DFT results

- indium(III) sulfide (I41/amd, #141), holes: HSE06 with spin–orbit coupling thermoelectric power at 300 K and a carrier density of 1e+18 cm⁻³ 622 μV K⁻¹, thermoelectric power at 300 K and a carrier density of 1e+19 cm⁻³ 424 μV K⁻¹, thermoelectric power at 300 K and a carrier density of 1e+20 cm⁻³ 225 μV K⁻¹, thermoelectric power at 300 K and a carrier density of 1e+21 cm⁻³ 30 μV K⁻¹